DFT results

When Ag$_{5}$Te$_{2}$S [#15] is calculated with DFT (r2SCAN), the unit cell volume is 813.2 Å³ and the number of atoms in the cell is 32.

When the strontium scandium cobalt oxide Sr$_{3}$ScCoO$_{6}$ [#167] is calculated with PBE+U, the unit cell volume (hexagonal axes, 66 atoms) is 883.7 Å³ and the volume per atom is 13.39 Å³.

When Ti2VMoC4 [C2/m] is calculated with PET-OMat-S (machine-learned potential), the unit cell volume (16 atoms) is 158.4 Å³.

We ran SevenNet-0 (machine-learned potential) on C15 HfZn2 [Fd-3m] and found that its unit cell volume (24 atoms) is 398.1 Å³.

We ran DFT (r2SCAN) on LuNiIn [P-62m] and found that its unit cell volume is 170.8 Å³ and its number of formula units Z is 3.

We ran BKS (force field) on β-quartz SiO$_{2}$ and found that its unit cell volume (Z = 3) is 124.3 Å³.

When SrGeP$_{2}$S$_{6}$ [#4] is calculated with r2SCAN+rVV10, the unit cell volume (Z = 2) is 459.8 Å³.

We ran r2SCAN+rVV10 on RbKGe$_{2}$Cl$_{6}$ [#4] and found that its unit cell volume is 554.8 Å³ and its number of atoms in the cell is 20.

We ran PET-OMat-S (machine-learned potential) on Mn3Co3Pt2 [P-4m2] and found that its unit cell volume is 101.2 Å³ and its number of formula units Z is 1.

We ran PBE+rVV10L on Ba2TaZrO6 [P4/mmm] and found that its unit cell volume is 143.9 Å³ and its number of atoms in the cell is 10.

We ran DFT-PBE on the thallium telluride Tl$_{2}$Te$_{3}$ [#9] and found that its unit cell volume (Z = 4) is 744.0 Å³ and its volume per atom is 37.20 Å³.

We ran r2SCAN+rVV10 on the gadolinium bismuth oxide GdBi$_{3}$O$_{6}$ [#11] and found that its unit cell volume is 330.0 Å³ and its number of formula units Z is 2.

When the lanthanum silver silicide LaAgSi [#109] is calculated with DFT-PBE, the unit cell volume is 287.4 Å³ and the number of atoms in the cell is 12.

When CuCl3 [C2/m] is calculated with HSE06+D3(BJ) (remark: not the ground state), the unit cell volume is 344.2 Å³, the number of formula units Z is 4 and the volume per atom is 21.51 Å³.

When MnGa2SO3 [P1] is calculated with DFT (r2SCAN) (remark: not the ground state), the unit cell volume (Z = 1) is 106.1 Å³.

We ran DFT-PBE on ZrHfTi2O8 [P2] and found that its unit cell volume is 156.4 Å³ and its number of atoms in the cell is 12.

When SiGe [#164] is calculated with BEEF-vdW, the unit cell volume is 88.29 Å³ and the number of formula units Z is 2.

When Fe2Si [P-62m] is calculated with DFT-PBEsol, the unit cell volume is 100.3 Å³ and the number of atoms in the cell is 9.

When the tantalum tin vanadium sulfide Ta$_{2}$SnVS$_{8}$ [#25] is calculated with HSE06+D3(BJ), the unit cell volume is 228.0 Å³ and the number of formula units Z is 1.

When AgNCO [P21/m] is calculated with rVV10, the unit cell volume is 120.4 Å³ and the number of formula units Z is 2.

We ran rigid-ion Morse (force field) on the magnesium zinc oxide Mg$_{2}$ZnO$_{3}$ [#36] and found that its unit cell volume (24 atoms) is 286.1 Å³.

When the tungsten molybdenum carbide WMoC [#119] is calculated with DFT-PBEsol, the unit cell volume (12 atoms) is 145.5 Å³.

We ran DFT (r2SCAN) on CaFeF6 [R-3] (remark: doubtful: two programs disagree under PBEsol) and found that its unit cell volume (hexagonal axes) is 337.0 Å³, its number of formula units Z is 3 and its volume per atom is 14.04 Å³.

When cuprite (Cu$_{2}$O) is calculated with WC, the unit cell volume is 76.66 Å³ and the number of atoms in the cell is 6.

When intermetallic Y$_{2}$Ag$_{4}$Al$_{3}$ [#69] is calculated with DFT (r2SCAN), the unit cell volume (Z = 4) is 688.0 Å³ and the volume per atom is 19.11 Å³.

When As$_{2}$S$_{3}$ [#185] is calculated with r2SCAN+rVV10, the unit cell volume is 256.5 Å³ and the number of atoms in the cell is 10.

We ran DFT (r2SCAN) on the manganese zinc boride MnZnB [#63] and found that its unit cell volume (Z = 4) is 126.8 Å³.

We ran PET-MAD-S 1.6 (machine-learned potential) on WC-type NbN [#187] and found that its unit cell volume (2 atoms) is 21.91 Å³.

We ran DFT (r2SCAN) on the neodymium palladium antimonide Nd$_{3}$Pd$_{6}$Sb$_{5}$ [#59] and found that its unit cell volume is 611.2 Å³, its number of atoms in the cell is 28 and its volume per atom is 21.83 Å³.

We ran DFT (LDA) on ScInN2 [P4/mmm] and found that its unit cell volume is 47.02 Å³ and its number of atoms in the cell is 4.

When K$_{2}$CS$_{3}$ [#15] is calculated with DFT (r2SCAN), the unit cell volume is 776.4 Å³ and the number of formula units Z is 4.

We ran DFT-PBEsol on the francium potassium niobium oxide FrK$_{2}$NbO$_{4}$ [#121] and found that its unit cell volume (16 atoms) is 344.2 Å³.